{"compound": "CmPoCl", "space_group": "Pnma, no. 62", "method": "r2SCAN+rVV10", "mean Bader basin volume (Cm) [Å³]": 20.7, "mean Bader basin volume (Po) [Å³]": 38.3, "mean Bader basin volume (Cl) [Å³]": 23.6}
{"compound": "Co2GeO3", "space_group": "P-1", "method": "r2SCAN+U and HSE06", "static dielectric constant": 11.2}
{"compound": "Br5K2Tl3", "space_group": "C2/m, no. 12", "method": "r2SCAN+rVV10", "energy above hull [meV/atom]": 66, "cohesive energy [eV/atom]": 2.93, "density [g/cm³]": 5.13, "formation energy with spin-orbit coupling [eV/atom]": -1.249}
{"compound": "YMnW2O8", "space_group": "P1", "method": "r2SCAN+U", "shear modulus [GPa]": 42.2, "Young's modulus [GPa]": 111, "Poisson ratio": 0.32, "density [g/cm³]": 7.05, "hydrostatic bulk modulus [GPa]": 88.0, "universal anisotropy index": 2.0}
{"compound": "Sc3Co2Cu", "space_group": "P4/mmm", "method": "r2SCAN", "volume [Å³ per atom]": 16.1}
{"compound": "MoS2 monolayer/Rh(100)", "method": "r2SCAN+rVV10", "unrelaxed work of separation [J/m²]": 1.90, "spacing [Å]": 2.17, "work function of the contact [eV]": 5.20, "change of vacuum level on adding the sheet [eV]": -0.172}
{"compound": "monoclinic Na4P4O12·4H2O", "space_group": "P21/c, no. 14", "method": "r2SCAN", "hole mass (along c) [m_e]": 22, "hole mass (along b) [m_e]": 23}
{"compound": "tolbachite (copper(II) chloride)", "method": "r2SCAN", "computed least direct gap [eV]": 1.27}
{"compound": "Ca3Ge3In2", "space_group": "Cmcm, no. 63", "method": "r2SCAN", "reflectance (450 nm) [%]": 56, "reflectance (550 nm) [%]": 57, "reflectance (633 nm) [%]": 53, "reflectance (650 nm) [%]": 52}
{"compound": "AgIn0.233Rh0.767O2", "space_group": "R-3m", "system": "random alloy", "method": "r2SCAN", "volume [Å³ per atom]": 13.2}
{"compound": "Ca3Cd3CoO8", "space_group": "R-3m", "method": "r2SCAN+U", "largest spin moment within a sphere [μB]": 1.17}
{"compound": "F7Tl3W", "space_group": "R3m, no. 160", "method": "HSE06", "computed band gap [eV]": 1.30}
{"compound": "Hf2RuV", "space_group": "P4/mmm, no. 123", "method": "rSCAN", "remark": "not the ground state", "density of states within about 0.2 eV of the Fermi level [states/eV per atom]": 0.539, "mean Fermi velocity [10⁵ m/s]": 3.171, "spin polarisation near the Fermi level [%]": -59.93, "largest spin moment on one atom [μB]": 2.032}
{"compound": "C18H18Eu2N2O22", "space_group": "P-1, no. 2", "method": "r2SCAN+rVV10", "net magnetic moment [μB per atom]": 0.10}
{"compound": "NiPdSi2", "space_group": "Pmn21, no. 31", "method": "HSE06", "density of states within about 0.2 eV of the Fermi level [states/eV per atom]": 0.203}
{"compound": "S2Sb2Se", "space_group": "R3m, no. 160", "method": "PET-OMAD-S+D3(BJ) (machine-learned potential)", "volume [Å³ per atom]": 23.1}